First-principles data

MACE-MPA-0 (machine-learned potential) gives PbSnGe2 (P-4m2) a cell volume V of 121.3 Å³, a number of formula units Z of 1 and a volume per atom of 30.33 Å³.
PBEsol predicts that Ga2B2AsSb3 (Pm) has a volume of the unit cell (Z = 1) of 172.1 Å³.
PBE predicts that Fe12Ti2P7 (P-6) has a cell volume (Z = 1) of 236.9 Å³.
HSE06 gives Ag3TeSe3Cl (R3m) a unit cell volume (hexagonal axes, 24 atoms) of 690.9 Å³.
SevenNet-0 (machine-learned potential) gives K4AuH3 (Fmmm) a unit cell volume of 1737 Å³ and a number of atoms in the cell of 64.
HSE06 gives TlPd7 (Fm-3m) a volume of the conventional unit cell of 501.6 Å³ and a number of formula units Z of 4.
r²SCAN predicts that Fe2CeB2C (I4/mmm) has a conventional cell volume of 139.4 Å³ and a number of atoms in the cell of 12.
PBEsol gives PtPr (Cmcm) a unit cell volume (Z = 4) of 191.0 Å³.
PBEsol gives Ni3Na2O7 (P-1) a volume of the unit cell of 260.6 Å³ and a number of formula units Z of 2.
HSEsol predicts that NiAs-type MgPo has a unit cell volume (Z = 2) of 112.2 Å³.
PBEsol gives Al3GaN4 (P-43m) a cell volume of 85.71 Å³ and a number of formula units Z of 1.
SevenNet-0 (machine-learned potential) gives Pd6La2B (R-3m) (remark: doubtful: it relaxed to a cell whose proportions differ from the given one's by over 8%) a conventional cell volume (hexagonal axes, Z = 3) of 475.8 Å³.